Computed values

r²SCAN run on Co₃VSe₄ (space group P-43m) finished: total spin moment = 6.0 μB per formula unit
r²SCAN run on Zn2AlSiP4 (space group I-42m) finished: total spin moment = 0.00 μB per formula unit
r²SCAN run on orthorhombic FeS₂ finished: total spin moment = 0.00 μB per formula unit
r²SCAN run on ReMnSi (space group Pnma) finished: total spin moment = 0.00 μB per formula unit
r²SCAN run on LiSr₂Ge₂ (space group P4/mbm) (remark: the magnetic order is undecided) finished: total spin moment = 0.27 μB per formula unit
PBEsol run on Ti₂TaFe (space group I4/mmm) finished: total spin moment = 0.14 μB per formula unit
r²SCAN run on LaHfO (space group P4/nmm) finished: total spin moment = 0.00 μB per formula unit
rSCAN run on C14 Laves phase TiFe₂ (remark: doubtful) finished: total spin moment = 3.15 μB per formula unit
LDA run on Nb₂TiVSe₈ (space group C2/m) (remark: another spin order may be lower) finished: total spin moment = 1.46 μB per formula unit
r2SCAN+U run on Cu₅Fe₂Cr₃O₁₀ (space group C2/m) finished: total spin moment = 0.00 μB per formula unit
PBEsol run on GaGe₃Si₆ (space group I-4m2) finished: total spin moment = 0.00 μB per formula unit
r²SCAN run on CsAu₄Sn₂ (space group Fmm2) finished: total spin moment = 0.00 μB per formula unit
r²SCAN run on MgCuSn (space group P4₂/mmc) finished: total spin moment = 0.00 μB per formula unit
B3LYP run on MgMnO3 (space group Cmcm) (remark: not the ground state) finished: total spin moment = 3.0 μB per formula unit
WC run on VAu (space group Pm-3m) (remark: another spin order may be lower) finished: total spin moment = 2.35 μB per formula unit
r2SCAN+rVV10 run on Cs₂WCl₄F₂ (space group I4/mmm) finished: total spin moment = 0.00 μB per formula unit